Task: estimate the r2SCAN+U result for CaMn6SiO12 (space group I41/acd).
Answer: Ca-site V<sub>zz</sub> -2.75 ×10²¹ V/m², asymmetry parameter of the electric field gradient at Ca 0.95, unsigned quadrupole coupling constant (QCC) of Ca 2.71 MHz, highest nuclear quadrupole resonance frequency of calcium 0.524 MHz, Si-site V<sub>zz</sub> -0.24 ×10²¹ V/m² and asymmetry parameter of the electric field gradient at Si 0.00

Task: estimate the DFT (r2SCAN) result for Ni4Pt15Cu (space group P4/mmm).
Answer: Cu-site V<sub>zz</sub> 0.30 ×10²¹ V/m², asymmetry parameter of the electric field gradient at Cu 0.00, unsigned quadrupole coupling constant (QCC) of Cu 1.60 MHz and highest nuclear quadrupole resonance frequency of copper 0.800 MHz

Task: estimate the DFT (r2SCAN) result for RhNiBaSb<sub>2</sub> (space group I-4m2).
Answer: Ba-site V<sub>zz</sub> -4.26 ×10²¹ V/m², asymmetry parameter of the electric field gradient at Ba 0.00, unsigned quadrupole coupling constant (QCC) of Ba 24.3 MHz, highest nuclear quadrupole resonance frequency of barium 12.1 MHz, Ni-site V<sub>zz</sub> 0.39 ×10²¹ V/m² and asymmetry parameter of the electric field gradient at Ni 0.00

Task: estimate the r2SCAN+rVV10 result for Th<sub>2</sub>PbK<sub>2</sub>Te<sub>6</sub> (space group C2/m).
Answer: K-site V<sub>zz</sub> -0.60 ×10²¹ V/m², asymmetry parameter of the electric field gradient at K 0.47, unsigned quadrupole coupling constant (QCC) of K 0.872 MHz, highest nuclear quadrupole resonance frequency of potassium 0.452 MHz, Pb-site V<sub>zz</sub> -5.12 ×10²¹ V/m² and asymmetry parameter of the electric field gradient at Pb 0.39

Q: What does DFT (r2SCAN) give for Ga<sub>4</sub>InMg<sub>3</sub> (space group Pmma)?
A: The In-site V<sub>zz</sub> is 2.68 ×10²¹ V/m², the asymmetry parameter of the electric field gradient at In is 0.32, the unsigned quadrupole coupling constant (QCC) of In is 49.9 MHz and the highest nuclear quadrupole resonance frequency of indium is 8.25 MHz.

Task: estimate the DFT (r2SCAN) result for Cr<sub>4</sub>VHf (space group F-43m).
Answer: Hf-site V<sub>zz</sub> 0.00 ×10²¹ V/m², V-site V<sub>zz</sub> 0.00 ×10²¹ V/m², Cr-site V<sub>zz</sub> -1.65 ×10²¹ V/m², asymmetry parameter of the electric field gradient at Cr 0.00, unsigned quadrupole coupling constant (QCC) of Cr 5.98 MHz and highest nuclear quadrupole resonance frequency of chromium 2.99 MHz

Task: estimate the DFT (r2SCAN) result for SrIr2As2 (space group I4/mmm).
Answer: Sr-site V<sub>zz</sub> -2.30 ×10²¹ V/m², asymmetry parameter of the electric field gradient at Sr 0.00, unsigned quadrupole coupling constant (QCC) of Sr 17.0 MHz, highest nuclear quadrupole resonance frequency of strontium 2.83 MHz, As-site V<sub>zz</sub> -5.44 ×10²¹ V/m² and asymmetry parameter of the electric field gradient at As 0.00

Task: estimate the r2SCAN+rVV10 result for Bi<sub>2</sub>GaSr (space group P4/nmm).
Answer: Sr-site V<sub>zz</sub> -0.73 ×10²¹ V/m², asymmetry parameter of the electric field gradient at Sr 0.00, unsigned quadrupole coupling constant (QCC) of Sr 5.42 MHz, highest nuclear quadrupole resonance frequency of strontium 0.903 MHz, Ga-site V<sub>zz</sub> -3.10 ×10²¹ V/m² and asymmetry parameter of the electric field gradient at Ga 0.00

Q: What does r2SCAN+U give for VAlCsF<sub>6</sub> (space group Imma)?
A: The Cs-site V<sub>zz</sub> is 1.16 ×10²¹ V/m², the asymmetry parameter of the electric field gradient at Cs is 0.86, the unsigned quadrupole coupling constant (QCC) of Cs is 0.096 MHz, the highest nuclear quadrupole resonance frequency of cesium is 0.019 MHz, the Al-site V<sub>zz</sub> is 1.37 ×10²¹ V/m² and the asymmetry parameter of the electric field gradient at Al is 0.07.

Q: What does DFT (r2SCAN) give for ZnRu<sub>2</sub>La<sub>4</sub> (space group R-3m)?
A: The Ru-site V<sub>zz</sub> is -12.2 ×10²¹ V/m², the asymmetry parameter of the electric field gradient at Ru is 0.00, the unsigned quadrupole coupling constant (QCC) of Ru is 136 MHz, the highest nuclear quadrupole resonance frequency of ruthenium is 40.7 MHz, the Zn-site V<sub>zz</sub> is -10.2 ×10²¹ V/m² and the asymmetry parameter of the electric field gradient at Zn is 0.00.

Task: estimate the DFT (r2SCAN) result for RuLaP<sub>2</sub> (space group P2<sub>1</sub>/m).
Answer: La-site V<sub>zz</sub> -9.64 ×10²¹ V/m², asymmetry parameter of the electric field gradient at La 0.60, unsigned quadrupole coupling constant (QCC) of La 48.0 MHz, highest nuclear quadrupole resonance frequency of lanthanum 9.90 MHz, Ru-site V<sub>zz</sub> 4.45 ×10²¹ V/m² and asymmetry parameter of the electric field gradient at Ru 0.07

Q: What does DFT (r2SCAN) give for SrRhCuGe2 (space group I-4m2)?
A: The Cu-site V<sub>zz</sub> is 1.76 ×10²¹ V/m², the asymmetry parameter of the electric field gradient at Cu is 0.00, the unsigned quadrupole coupling constant (QCC) of Cu is 9.38 MHz, the highest nuclear quadrupole resonance frequency of copper is 4.69 MHz, the Ge-site V<sub>zz</sub> is 8.13 ×10²¹ V/m² and the asymmetry parameter of the electric field gradient at Ge is 0.69.

Q: What does DFT (r2SCAN) give for InRh<sub>2</sub>Ge (space group Pmmn)?
A: The Ge-site V<sub>zz</sub> is 5.48 ×10²¹ V/m², the asymmetry parameter of the electric field gradient at Ge is 0.68, the unsigned quadrupole coupling constant (QCC) of Ge is 26.0 MHz and the highest nuclear quadrupole resonance frequency of germanium is 4.16 MHz.

Q: What does DFT (r2SCAN) give for Zn<sub>3</sub>Pt<sub>2</sub>Y (space group P6/mmm)?
A: The Y-site V<sub>zz</sub> is 16.1 ×10²¹ V/m², the asymmetry parameter of the electric field gradient at Y is 0.00, the Zn-site V<sub>zz</sub> is 8.24 ×10²¹ V/m², the asymmetry parameter of the electric field gradient at Zn is 0.62, the unsigned quadrupole coupling constant (QCC) of Zn is 24.3 MHz and the highest nuclear quadrupole resonance frequency of zinc is 6.85 MHz.

Task: estimate the DFT (r2SCAN) result for Pt<sub>2</sub>Co<sub>2</sub>V (space group Cmcm).
Answer: V-site V<sub>zz</sub> 1.18 ×10²¹ V/m², unsigned quadrupole coupling constant (QCC) of V 1.49 MHz and highest nuclear quadrupole resonance frequency of vanadium 0.313 MHz

Task: estimate the DFT (r2SCAN) result for tetragonal CaSi<sub>2</sub>.
Answer: Ca-site V<sub>zz</sub> -0.32 ×10²¹ V/m², asymmetry parameter of the electric field gradient at Ca 0.00, unsigned quadrupole coupling constant (QCC) of Ca 0.318 MHz, highest nuclear quadrupole resonance frequency of calcium 0.068 MHz, Si-site V<sub>zz</sub> 3.15 ×10²¹ V/m² and asymmetry parameter of the electric field gradient at Si 0.74